{"compound": "Pd5Sn3", "space_group": "Cmmm", "system": "119Sn Mössbauer spectrum", "method": "r2SCAN", "mean isomer shift δ with respect to CaSnO3 or SnO2 [mm/s]": 1.64}
{"compound": "Ca2Ag3AlSn4", "space_group": "P-4m2", "system": "119Sn Mössbauer spectrum", "method": "r2SCAN", "mean isomer shift δ with respect to CaSnO3 or SnO2 [mm/s]": 1.95}
{"compound": "Sr2MgNi4Sn3", "space_group": "P-4m2", "system": "119Sn Mössbauer spectrum", "method": "r2SCAN", "mean isomer shift δ with respect to CaSnO3 or SnO2 [mm/s]": 1.75}
{"compound": "Ba2NiIr3Sn4", "space_group": "P-4m2", "system": "119Sn Mössbauer spectrum", "method": "r2SCAN", "mean isomer shift δ with respect to CaSnO3 or SnO2 [mm/s]": 1.73}